DFT (r2SCAN) run on Ca3Nb4O12F2 (space group R-3m, rhombohedral) finished: shear modulus = 90.1 GPa, elastic modulus = 221 GPa, Poisson's ratio σ = 0.23, mass per unit volume = 4.23 g/cm3, bulk modulus = 135 GPa, universal anisotropy factor A_U = 0.07
DFT (r2SCAN) run on Y2GeSi (0 1 2) surface (space group P21/m, monoclinic) finished: work function = 3.65 eV
r2SCAN+rVV10 run on BaSrCa2Sb2O (space group I4mm, tetragonal) finished: stiffness coefficient c11 = 93.5 GPa, stiffness coefficient c12 = 33.6 GPa, stiffness coefficient c13 = 23.6 GPa, stiffness coefficient c33 = 73.4 GPa, stiffness coefficient c44 = 24.6 GPa, stiffness coefficient c66 = 53.6 GPa
hybrid DFT (HSE06) run on FeSeO (space group P21/c, monoclinic) finished: minimum first-shell coordination distance d_min of Se = 1.845 Å, longest Se–neighbour distance in the first coordination sphere = 2.369 Å